Within r2SCAN+U shifted to the HSE06 gap, InU3O10 [P-1] is found to have a calculated E_onset − Eg of 0.02 eV, a threshold energy for direct absorption of 10 per micrometer of 4.22 eV, an absorption coefficient at 589 nm from direct transitions of 0.00 per μm and a limiting efficiency of a 0.5-micrometre-thick solar cell based on the direct absorption spectrum of 2.0 %.

Li2PbGeSe2S2 [C2] was studied in r2SCAN shifted to the HSE06 gap, where its calculated E_onset − Eg equals 0.27 eV, its threshold energy for direct absorption of 10 per micrometer equals 3.03 eV, its absorption coefficient at 589 nm from direct transitions equals 0.00 per μm and its limiting efficiency of a 0.5-micrometre-thick solar cell based on the direct absorption spectrum equals 6.5 %.

KNa2PSe4 [P-421c] was studied in r2SCAN+rVV10 shifted to the HSE06 gap, where its calculated E_onset − Eg equals 0.92 eV, its threshold energy for direct absorption of 10 per micrometer equals 4.05 eV, its absorption coefficient at 589 nm from direct transitions equals 0.00 per μm and its limiting efficiency of a 0.5-micrometre-thick solar cell based on the direct absorption spectrum equals 3.5 %.

Within r2SCAN+rVV10 shifted to the HSE06 gap, monoclinic CsAuSe3 [C2/c, No. 15] is found to have a calculated E_onset − Eg of 0.35 eV, a threshold energy for direct absorption of 10 per micrometer of 2.35 eV, an absorption coefficient at 589 nm from direct transitions of 1.2 per μm and a limiting efficiency of a 0.5-micrometre-thick solar cell based on the direct absorption spectrum of 16.9 %.